r2SCAN+rVV10 shifted to the HSE06 gap run on C24H26Co [P-1] finished: calculated onset above band gap = 0.05 eV, onset of direct absorption at 10 per μm = 3.57 eV, direct absorption at 589 nm = 0.00 per μm, efficiency of an ideal solar cell 0.5 μm thick by direct absorption = 3.9 %
r2SCAN + spin-orbit coupling run on Bi6HfO8(PO4)2 [C2], holes finished: Seebeck coefficient at 300 K (doping 1e+18 per cm³) = 722 μV/K, Seebeck coefficient at 300 K (doping 1e+19 per cm³) = 524 μV/K, Seebeck coefficient at 300 K (doping 1e+20 per cm³) = 326 μV/K, Seebeck coefficient at 300 K (doping 1e+21 per cm³) = 129 μV/K
PET-MAD-S 1.6+D3(BJ) (machine-learned potential) run on ordered Ga0.5Al0.5Te0.125Se0.875 [P3m1] finished: energy of formation = -0.71 eV/atom
r²SCAN run on In substituting for Ge or Si at the Ti5Si3(0001)/Si0.5Ge0.5(111) interface, sheet concentration of 1.88×10¹⁴ atoms/cm² (remark: another sort of site lies lower; the contact is strongly strained; an idealized interface; this method failed its lab check) finished: energy relative to the main interface site (in place of Ge, in the first atomic layer of Si0.5Ge0.5) = 0.61 eV, energy relative to the main interface site (in place of Ti, in the interior of Ti5Si3) = 0.69 eV, energy relative to the main interface site (in place of Si, in the interior of Ti5Si3) = 1.77 eV
r²SCAN run on Ca2Ni2RhGe2 [Pmma] finished: field gradient Vzz (Ni) = 3.02 ×10²¹ V/m², field gradient's asymmetry (Ni) = 0.97, quadrupole coupling size (Ni) = 11.8 MHz, highest NQR line (Ni) = 6.78 MHz, field gradient Vzz (Rh) = 3.78 ×10²¹ V/m², field gradient's asymmetry (Rh) = 0.13
SevenNet-l3i5 (machine-learned potential) run on VGaFe2 [P4/mmm] (remark: without LO-TO splitting) finished: top optical phonon = 286 cm-1
r²SCAN run on CuTaS3 [Pnma], for T = 600 K finished: median speed (heat carriers along the best direction) = 2.2 km/s, median lifetime (heat carriers along the best direction) = 15 ps
r2SCAN + spin-orbit coupling run on CaSn2S3 [I4/mmm], electrons (remark: The undoped crystal's own electrons and holes change the coefficient by 10 μV/K or more up to 10¹⁹ per cm³ at 600 K and up to 10¹⁹ at 900 K, and the second set's often at heavier doping and lower temperature too. Those values, of which some even have their sign reversed, hang on the gap, and on giving electrons and holes the same relaxation time. r2SCAN usually makes a gap too narrow. HSE06 gives these bands a gap of 0.47 eV) finished: highest power factor over relaxation time (300 K) = 12 ×10¹⁰ W/(m K² s), highest power factor over relaxation time (600 K) = 24 ×10¹⁰ W/(m K² s), highest power factor over relaxation time (900 K) = 44 ×10¹⁰ W/(m K² s)
r²SCAN run on Yb2AmTaO6 [P21/c] finished: mean Bader charge (Yb) = 1.78 e, mean Bader charge (Am) = 1.78 e, mean Bader charge (Ta) = 2.95 e, mean Bader charge (O) = -1.38 e
HSE run on SrMnSnSb [Cmcm] finished: volume = 29.4 Å³/atom
r²SCAN run on chromium (211) [Im-3m], Cr-terminated, with Cr beneath finished: surface energy = 2.94 J/m2; vs experiment: Cr (Im-3m): mean surface energy 2.3 J/m² (solid at melting point)
r²SCAN run on Sr2PbV2O8 [R3m] finished: distance to the next valence band = 0.15 eV
r²SCAN run on Ni3Pt2 [P-1], neutral Pt vacancy, Pt-rich finished: defect formation energy = 1.42 eV
r2SCAN+rVV10 run on Tl2TiBr5Cl [I4mm] finished: energy above hull = 5 meV/atom, cohesive energy = 3.32 eV/atom, density = 5.67 g/cm³, formation energy with spin-orbit coupling = -1.243 eV/atom
r2SCAN+rVV10 with HSE06 band edges run on SiSe2 [P21/c], Si vacancy, site 4e at 0.36 0.2 0.36, in the growth that favours it most (remark: further charges may be stable) finished: formation energy with Fermi level at valence band top (charge -4) = 12.62 eV
r²SCAN run on GaVMo3S8 [R3m] finished: magnetisation = 0.10 T
r2SCAN+rVV10 run on Li3AgBr4 [Pmn21] finished: energy above hull = 28 meV/atom, cohesive energy = 3.13 eV/atom, density = 3.64 g/cm³
r²SCAN run on LiTa3C2S2 (0001) [R-3m] finished: surface energy = 0.75 J/m2
r2SCAN with HSE06 band edges run on interface between Gd5Si3 and Si (111), with P segregation (remark: this method failed its lab check; 4f levels left out) finished: electron barrier = 0.28 eV, hole barrier = 0.84 eV
HSE06 + spin-orbit coupling run on Ba3Sr3As4P2 [P-62m], electrons finished: highest power factor over relaxation time (300 K) = 5.4 ×10¹⁰ W/(m K² s), highest power factor over relaxation time (600 K) = 18 ×10¹⁰ W/(m K² s), highest power factor over relaxation time (900 K) = 37 ×10¹⁰ W/(m K² s)
r2SCAN with hybrid band edges run on 4H-SiC/a-Hf0.8Mg0.2O1.8 interface (remark: a learned potential made the glass) finished: hole barrier = 2.208 eV
r2SCAN+D4 run on Ge4Te5 [P-3m1] finished: energy of formation = -0.02 eV/atom
r2SCAN+rVV10 run on C22H18Cu4I4N4S2 [P-1] finished: field gradient Vzz (S) = -18.3 ×10²¹ V/m², field gradient's asymmetry (S) = 0.90, quadrupole coupling size (S) = 30.7 MHz, highest NQR line (S) = 17.3 MHz
r²SCAN run on CaMgAu [P4/nmm] finished: mean Bader charge (Ca) = 1.38 e, mean Bader charge (Mg) = 1.42 e, mean Bader charge (Au) = -2.80 e
r²SCAN run on Ca4Ga3Ge [Pmm2] finished: states at the Fermi level = 0.50 per eV per atom
r²SCAN run on Ruddlesden–Popper Ba3Zr2O7 finished: mean on site force constant (Ba) = 97 N/m, mean on site force constant (Zr) = 345 N/m, mean on site force constant (O) = 142 N/m
HSE run on alpha-quartz GeO2 [P3121] finished: calculated band gap = 5.47 eV; vs experiment: band gap 6.6 eV (hexagonal, quartz type)
HISS+SOC run on Sc4SiSe2S [Fmmm] finished: density of states within about 0.4 eV of the Fermi level = 0.297 states/eV per atom
GGA-PBEsol run on Ti4Ir2Co4NiPtAl4 [I-42m] finished: volume = 13.0 Å³/atom
r2SCAN+rVV10 run on TaRuS4 [Amm2] finished: states at the Fermi level = 0.32 per eV per atom
r²SCAN run on Ho2Fe17C3 [R-3m] finished: mean Bader basin volume (Ho) = 14.9 Å³, mean Bader basin volume (Fe) = 12.4 Å³, mean Bader basin volume (C) = 10.6 Å³
r²SCAN run on Zn2TiF8 [C2/m] finished: distance to the next valence band = 0.01 eV